Computed values

CsCoRu2O8 (R-3, No. 148)
functional: DFT (r2SCAN)
mean spins within spheres (Co): 2.46 μB

Ti5VGa3 (P6_3/mcm, No. 193)
functional: DFT (r2SCAN)
mean spins within spheres (V): 1.84 μB